First-principles data

monoclinic SiTeS (P2_1/c, no. 14) was studied in r²SCAN, where its ε_elec from r2SCAN equals 6.18.
Within r²SCAN, Ho2CuB8O16 (Pbam) is found to have a minimum boron–oxygen bond distance d_min of 1.34 Å, a minimum copper–oxygen bond distance d_min of 1.97 Å and a minimum holmium–oxygen bond distance d_min of 2.27 Å.
Within r²SCAN, tetragonal Ca2IrBiN (P4/mmm, no. 123) is found to have a magnitude of e²qQ/h at the Bi site of 462 MHz, a highest nuclear quadrupole resonance frequency of bismuth of 76.9 MHz, an EFG tensor eigenvalue Vzz for N of -5.56 ×10²¹ V/m², an EFG asymmetry parameter η at the N site of 0.00, a magnitude of e²qQ/h at the N site of 2.75 MHz and a highest nuclear quadrupole resonance frequency of nitrogen of 2.06 MHz.
Cu5Au6Sb (P2/m) was studied in r²SCAN, where its Im ε_inter at ħω = 3 eV equals 9.3 and its Im ε_inter at ħω = 5 eV equals 5.7.
Within r²SCAN, Fe6IrSi (R-3m) is found to have a B0 of 179 GPa.
NiAs-type IrSn (ε_biax = +0.75% in the (11-20) plane) was studied in AM05, where its calculated electronic band gap equals 0.00 eV.
rhombohedral K4MnSc3Te8 (R-3m, no. 166) was studied in r²SCAN+rVV10, where its Mn 3d partial density of states at the Fermi level per eV per Mn atom equals 0.35, its Sc 3d partial density of states at the Fermi level per eV per Sc atom equals 0.065, its Te 5s partial density of states at the Fermi level per eV per Te atom equals 0.004 and its Te 5p partial density of states at the Fermi level per eV per Te atom equals 0.31.
Within r²SCAN, Ca2N2F (C2/c) is found to have a Ca 3d partial density of states at the Fermi level per eV per Ca atom of 0.13, a N 2p partial density of states at the Fermi level per eV per N atom of 0.43 and a F 2p partial density of states at the Fermi level per eV per F atom of 0.007.